Crystal; Symmetry; Case; Functional; Remark; Result
NiGe(BO3)2; R-3; -; r²SCAN+U; -; "mean phonon frequency ⟨ω⟩ for Ni atoms 217 cm⁻¹; mean phonon frequency ⟨ω⟩ for Ge atoms 284 cm⁻¹; mean phonon frequency ⟨ω⟩ for B atoms 909 cm⁻¹; mean phonon frequency ⟨ω⟩ for O atoms 564 cm⁻¹"
PtSi on Si(111), with segregated C; -; -; r²SCAN with HSE06 band edges; this method failed its lab check; "electron Schottky barrier 0.76 eV; hole Schottky barrier 0.36 eV"
Fm-3m Pt(100) on Pm-3m ScF3(100); -; -; r²SCAN+rVV10; this method failed a lab check: work of separation; interface separation energy 0.434 J m-2
Sc4Au3Cu; P4/mmm; +0.75% biaxial strain in the (001) plane; r2SCAN; -; (001) out-of-plane strain -0.746 %
Hf3Cu2Zn7; R-3m; -; r2SCAN; metallic, and in good metals electrons carry most of the heat; "K/G 2.08; longitudinal sound velocity v_L 4.56 km s⁻¹; sound velocity v_T (shear mode) 2.47 km s⁻¹; mean sound speed 2.76 km s⁻¹; Debye temperature 331 K; theoretical minimum κ_L 0.86 W/(m·K)"
AgMg2InTe4; I-42m; missing Mg atom (v_{Mg}); HSE06; -; "ε(1-/2-) − E_v 0.77 eV; E_c − ε(1-/2-) 1.28 eV"
Na5EuTaAs4; Cc; -; r²SCAN+rVV10; -; "ΔE_hull 0.0 meV/atom; cohesive energy per atom 3.37 eV per atom; crystallographic density D_x 4.35 g/cm³; formation energy with SOC -0.763 eV per atom"
AgNiRuF6; P-31c; -; r²SCAN+U; -; "K/G 3.56; longitudinal sound velocity v_L 3.99 km s⁻¹; sound velocity v_T (shear mode) 1.80 km s⁻¹; mean sound speed 2.03 km s⁻¹; Debye temperature 251 K; theoretical minimum κ_L 0.72 W/(m·K)"
K2GeP2; Ibam; -; r²SCAN+rVV10; -; "average Bader volume per K atom 22.9 Å^3; average Bader volume per Ge atom 15.9 Å^3; average Bader volume per P atom 38.7 Å^3"
TaNSe; C2/m; -; r2SCAN; -; minimum optical phonon frequency ω_min at the Γ point (imaginary modes negative) 25.29 cm⁻¹
TaVO3; R3c; -; r2SCAN; -; "maximum on-site magnetic moment 1.84 Bohr magnetons; μ_0M_s 0.42 T; magnitude of the spin polarization at the Fermi level 99 %; magnetic energy difference ΔE = E_other − E_FM (lowest-energy other order) 57 meV per magnetic atom"
CeOI2; R3m; -; r²SCAN with spin–orbit coupling; -; r2SCAN gap with SOC 0.00 eV
caesium gadolinium sulfate (CsGd(SO4)2); R32; -; r2SCAN; -; "hole effective density of states (Nv) at 300 K 1.8e+21 cm⁻³; valence-band separation E_v1 − E_v2 within the VBM spin channel 0.00 eV; magnitude of the VBM offset between spin channels 0.00 eV"
amorphous SnO2; -; substitutional Si impurity at the Sn site (Si_{Sn}), mean over sites; HSE06; "this method failed its lab check; a learned potential made the glass; only 2 of 6 sites gave a value"; "ε(0/2-) − E_v 3.02 eV; E_c − ε(0/2-) -0.73 eV"
ordered Cs0.5Rb0.5AlBr4; R-3; -; r²SCAN+rVV10; -; "basal-plane hole effective mass 8.7 mₑ; hole effective mass along the c axis 6.8 mₑ"
FrCuS; Cmcm; -; HSE06; -; computed E_g 2.6 eV